Task: estimate the r2SCAN meta-GGA result for CaMgAgAu in F-43m.
Answer: single-crystal elastic constant C11 81.1 GPa, single-crystal elastic constant C12 50.1 GPa and single-crystal elastic constant C44 13.3 GPa

Task: estimate the r2SCAN meta-GGA result for RuPt$_2$Al$_3$ in P4/mmm.
Answer: reflectivity (450 nm) 43 %, reflectivity (550 nm) 58 %, reflectivity (633 nm) 57 % and reflectivity (650 nm) 58 %

Task: estimate the r2SCAN meta-GGA result for hexagonal niobium disilicide.
Answer: lowest zone-center optical phonon frequency (negative if imaginary) 147.6 cm^-1

Q: What does r2SCAN+rVV10 give for HgC4N2H4Br2 in Imma?
A: The mean atoms-in-molecules (AIM) charge on Hg is 0.85 e, the mean atoms-in-molecules (AIM) charge on C is 0.27 e, the mean atoms-in-molecules (AIM) charge on N is -0.71 e, the mean atoms-in-molecules (AIM) charge on H is 0.13 e and the mean atoms-in-molecules (AIM) charge on Br is -0.52 e.

Q: What does vdW-DF-C09 give for Sr2Pt3LiAs4 in P-4m2?
A: The DOS near E$_F$ (about ±0.2 eV) is 0.363 states/eV per atom.

Task: estimate the r2SCAN with spin–orbit coupling result for SnAs$_4$Se$_7$ in P-3m1 (remark: The undoped crystal's own electrons and holes change the coefficient by 10 μV/K or more up to 10¹⁸ per cm³ at 300 K, up to 10¹⁹ at 600 K and up to 10²⁰ at 900 K, and the second set's often at heavier doping and lower temperature too. Those values, of which some even have their sign reversed, hang on the gap, and on giving electrons and holes the same relaxation time. r2SCAN usually makes a gap too narrow. HSE06 gives these bands a gap of 0.42 eV).
Answer: intrinsic carrier concentration n$_i$ at T = 300 K 5.6e+16 per cm³, intrinsic carrier concentration n$_i$ at T = 600 K 3e+18 per cm³ and intrinsic carrier concentration n$_i$ at T = 900 K 1.6e+19 per cm³

Task: estimate the r2SCAN+rVV10 result for KTlNbCl$_6$ in P-31c.
Answer: principal component of the electric field gradient at the potassium site 1.14 ×10²¹ V/m², asymmetry parameter of the electric field gradient at K 0.28, size of the K NMR quadrupolar coupling C$_Q$ 1.67 MHz, highest ν$_{NQR}$(K) 0.844 MHz, principal component of the electric field gradient at the thallium site 7.34 ×10²¹ V/m² and asymmetry parameter of the electric field gradient at Tl 0.18

Q: What does r2SCAN+rVV10 and r2SCAN give for AgZn2AlTe4 in I-42m?
A: The frequency ω of the strongest infrared-active mode is 306 cm^-1, the intensity of the strongest IR band is 483 km/mol, the ΣI_IR is 1393 km/mol and the highest infrared-active longitudinal optical mode frequency is 330 cm^-1.

Q: What does r2SCAN meta-GGA give for BiMgO3 in R3?
A: The largest linear electro-optic coefficient is 7.57 pm/V, the largest product of the cubed refractive index and the Pockels coefficient is 86.5 pm/V and the maximum n³r/ε with ε along the applied field is 3.65 pm/V.

Q: What does r2SCAN shifted to the HSE06 gap give for VBO$_4$ in I-4?
A: The ordinary refractive index at 589 nm is 1.96 and the index of refraction for c-polarized light (589 nm) is 1.94.

Task: estimate the r2SCAN meta-GGA result for Ni$_4$Ga$_3$ in R-3.
Answer: average Bader volume of Ni 11.8 Å3 and average Bader volume of Ga 11.6 Å3

Task: estimate the r2SCAN+DMFT at 600 K result for MgCrN$_2$ in R-3m (double counting: following, bands: r2scan, kelvin: 600).
Answer: proportion of states on the magnetic ions at the poorer edge of the DMFT band gap, defined as 0 if the gap is absent or set by a broad band 0.00 %

Task: estimate the OFR2 result for delafossite PdCoO2 in R-3m.
Answer: DOS near E$_F$ (about ±0.4 eV) 0.246 states/eV per atom

Q: What does r2SCAN meta-GGA give for Sc2RhIr in P4/mmm?
A: The position of the reflectivity dip is 410 nm and the dip reflectivity R$_{dip}$ is 28 %.

Q: What does HLE17 give for the (111) face of USn$_3$ in Pm-3m (5.2 Å thick) (remark: not the ground state; doubtful)?
A: The E$_{vac}$ − E$_F$ is 4.5 eV.

Q: What does r2SCAN meta-GGA give for BaBe$_2$(PO$_4$)$_2$ in P-3m1?
A: The principal component of the electric field gradient at the barium site is 8.40 ×10²¹ V/m², the asymmetry parameter of the electric field gradient at Ba is 0.00, the size of the Ba NMR quadrupolar coupling C$_Q$ is 47.9 MHz, the highest ν$_{NQR}$(Ba) is 24.0 MHz, the principal component of the electric field gradient at the beryllium site is -0.008 ×10²¹ V/m² and the asymmetry parameter of the electric field gradient at Be is 0.00.

Q: What does HSE06 hybrid DFT give for $\mathrm{Te_{S}}$ (site 1 of 3) in copper zinc silicon sulfide in Pmn2$_1$ (site fraction 1/16)?
A: The a-axis lattice constant is 7.396 Å, the lattice parameter b is 6.558 Å, the unit-cell edge length c is 6.201 Å, the average of the 4 shortest interatomic distances from the doping site is 2.532 Å and the relative change in mean atomic volume is 2.593 %.

Task: estimate the r2SCAN meta-GGA result for the (100) face of magnesium fluoride in Pa-3 (terminated by F over Mg).
Answer: occupied surface-state energy relative to the VBM 1.20 eV, energy of the lowest unoccupied surface state below the CBM 0.16 eV and mean in-plane tensile surface stress 0.3 N/m

Q: What does HSE06 with spin–orbit coupling give for a ZnSe$_{0.6875}$Te$_{0.3125}$/Zn$_{0.1875}$Mg$_{0.8125}$S heterostructure, strained to GaAs (001)?
A: The conduction band offset of Zn$_{0.1875}$Mg$_{0.8125}$S with respect to ZnSe$_{0.6875}$Te$_{0.3125}$ is 0.341 eV, the valence band offset of ZnSe$_{0.6875}$Te$_{0.3125}$ with respect to Zn$_{0.1875}$Mg$_{0.8125}$S is 1.984 eV, the calculated band gap E$_g$ of ZnSe$_{0.6875}$Te$_{0.3125}$ is 1.835 eV and the calculated band gap E$_g$ of Zn$_{0.1875}$Mg$_{0.8125}$S is 4.159 eV.

Q: What does HSE06 hybrid DFT give for Al2Ga2P3As in Fmm2?
A: The calculated electronic band gap is 2.1 eV.

Q: What does r2SCAN meta-GGA give for iron monosilicide in Pm-3m?
A: The single-axis rms displacement u$_{rms}$ (Fe, 298 K) is 0.051 Å and the single-axis rms displacement u$_{rms}$ (Si, 298 K) is 0.057 Å.

Task: estimate the r2SCAN with spin–orbit coupling result for TlGeSbO$_4$ in P2$_1$/m.
Answer: magnitude of the valence-band spin splitting 0.00 meV, valence-band linear Rashba/Dresselhaus spin-splitting coefficient 0.00 eV Å, conduction-band spin splitting Δ$_c$ 0.00 meV and spin-splitting strength α in the conduction band 0.00 eV Å

Q: What does DFT (PBEsol) give for Sr$_9$Cd$_4$Bi$_9$ in Pbam ((010) biaxial strain, ε$_∥$ = +2%, ε$_⊥$ = 0)?
A: The DOS near E$_F$ (about ±0.4 eV) is 0.295 states/eV per atom, the strain energy per atom is 6.513 meV/atom and the mean in-plane stress (negative in compression) is 1.451 GPa.

Q: What does r2SCAN meta-GGA give for TaCoGe in F-43m?
A: The high-frequency dielectric constant is 18.2, the vibrational part of the static dielectric constant is 9.23, the optical refractive index is 4.27, the birefringence Δn is 0.000, the electronic zero-frequency reflectivity R(0) is 0.385 and the electronic polarisability is 9.23 Å³ per formula unit.

Q: What does r2SCAN meta-GGA give for Mg$_2$RhZn$_3$ in R-3m?
A: The principal component of the electric field gradient at the magnesium site is 0.99 ×10²¹ V/m², the asymmetry parameter of the electric field gradient at Mg is 0.00, the size of the Mg NMR quadrupolar coupling C$_Q$ is 4.75 MHz, the highest ν$_{NQR}$(Mg) is 1.43 MHz, the principal component of the electric field gradient at the rhodium site is -3.91 ×10²¹ V/m² and the asymmetry parameter of the electric field gradient at Rh is 0.00.

Task: estimate the r2SCAN meta-GGA result for ThIrIn$_5$ in P4/mmm.
Answer: reflectivity (450 nm) 54 %, reflectivity (550 nm) 53 %, reflectivity (633 nm) 56 % and reflectivity (650 nm) 55 %

Q: What does r2SCAN meta-GGA give for CsRb$_3$K$_2$F$_6$ in C2/m?
A: The 2p orbital population per F atom (occupied states) is 5.8 and the occupied F 2p band centre relative to the VBM is -0.44 eV.

Task: estimate the r2SCAN meta-GGA result for CuCo$_3$Pd$_2$Se$_8$ in R3m.
Answer: magnetic moment per atom 0.0 μ_B/atom

Q: What does r2SCAN meta-GGA give for TaV$_3$Ga$_2$C$_2$ in P3m1?
A: The optical dielectric constant (real part, 633 nm) is 7.1 and the absorptive part ε$_2$ of the complex permittivity for 633 nm light is 19.

Q: What does HSE06 hybrid DFT give for cristobalite-type germanium dioxide in P4$_1$2$_1$2?
A: The calculated smallest direct gap is 5.499 eV, the G$_{VRH}$ is 26.60 GPa, the Young's modulus (Voigt–Reuss–Hill average) is 54.34 GPa, the elastic modulus C$_{11}$ is 47.02 GPa, the elastic modulus C$_{12}$ is 2.28 GPa and the elastic modulus C$_{13}$ is 7.39 GPa.
Measurements on GeO2 (amorphous) find a Young's modulus of 43 GPa. Measurements on GeO2 (rutile, P42/mnm) find a band gap of 4.68 eV. Measurements on GeO2 (tetragonal, P42/mnm) find a shear modulus of 150 GPa (isotropic average).

Task: estimate the r2SCAN+rVV10 result for the (103) face of ordered GeSe$_{0.25}$S$_{0.75}$ in Pm (terminated by Ge over 2 S and, on the other side, terminated by GeSeS over Ge).
Answer: γ$_{avg}$ 0.26 J/m2 and mean surface stress (f$_{xx}$ + f$_{yy}$)/2 (tension positive) 0.3 N/m

Q: What does r2SCAN with HSE06 band edges give for $\mathrm{H_{i}}$ in Sr$_3$Ge$_2$B$_6$O$_{16}$ in P-1?
A: The E(−/+) - E$_{VBM}$ is 3.81 eV and the E$_{CBM}$ - E(−/+) is 2.80 eV.